Computed values

Q: What does r2SCAN+rVV10 give for Sr2ZnBi2 [Ibam, #72]?
A: The nearest-neighbour Zn–Bi distance is 2.82 Å and the nearest-neighbour Sr–Zn distance is 3.26 Å.

Q: What does r2SCAN+rVV10 give for C4H10AuO2PSe2 [Iba2, #45]?
A: The occupation n_5d per Au atom is 9.6, the occupied Au 5d band center relative to the valence band maximum is -3.60 eV, the occupation n_1s per H atom is 0.7, the occupied H 1s band center relative to the valence band maximum is -6.20 eV, the occupation n_2p per C atom is 3.0 and the occupied C 2p band center relative to the valence band maximum is -6.28 eV.

Task: estimate the HISS result for SrSiAsP [I212121, #24].
Answer: V/N 24.1 Å^3/atom

Task: estimate the r2SCAN result for Y3RhPt2InGe2 [Amm2, #38].
Answer: N(EF) 0.43 per eV per atom

Q: What does r2SCAN give for Mg2Zr3Rh3 [P63/mcm, #193]?
A: The hyperbolic spectral bandwidth Δ(ħω) is 0.00 eV and the mean interband ε″ (800–2500 nm) is 44.

Q: What does r2SCAN give for SrLa2Ir9 [R-3m]?
A: The Sr 4d PDOS at EF (states/eV/Sr atom) is 0.27, the La 5d PDOS at EF (states/eV/La atom) is 0.21, the La 4f PDOS at EF (states/eV/La atom) is 0.049 and the Ir 5d PDOS at EF (states/eV/Ir atom) is 0.85.

Q: What does r2SCAN+U give for MgAlVO4 [Imma, #74]?
A: The band gap pressure coefficient is -5.7 meV/GPa, the theoretical volumetric deformation potential of the energy gap is 1.14 eV, the theoretical slope of the minimum direct gap vs. ln(V/V0) is 0.86 eV, the d ln M/d ln V is 0.26 and the hydrostatic bulk modulus is 201 GPa.

Q: What does r2SCAN give for La4AuSn8 [Pmm2, #25]?
A: The mean Bader charge on lanthanum atoms is 1.44 e, the mean Bader charge on gold atoms is -1.21 e and the mean Bader charge on tin atoms is -0.57 e.

Q: What does r2SCAN+rVV10 give for BaCaGeS4 [P21/m, #11] (remark: elastically unstable)?
A: The single-crystal elastic constant C11 is 74.8 GPa, the single-crystal elastic constant C12 is 17.8 GPa, the single-crystal elastic constant C13 is 27.2 GPa, the single-crystal elastic constant C22 is 72.2 GPa, the single-crystal elastic constant C23 is 16.4 GPa and the single-crystal elastic constant C33 is 91.0 GPa.

Q: What does r2SCAN give for NaPbTaO5 [C2/c, #15]?
A: The convex hull distance ΔE_hull is 149 meV/atom, the E_coh is 5.28 eV per atom, the ρ is 6.96 g/cc and the spin-orbit-corrected formation energy per atom is -1.997 eV per atom.

Q: What does r2SCAN with spin–orbit coupling give for Zr5CrSb2 [I4/mcm]?
A: The orbital magnetic moment of chromium with spins along c is -0.045 Bohr magnetons and the orbital moment μL of Cr for spins parallel to the a axis is -0.036 Bohr magnetons.

Q: What does TPSS give for Mo4CoRh [F-43m, #216] (remark: doubtful: it includes the strain energy of another functional's geometry)?
A: The formation energy is 0.48 eV per atom.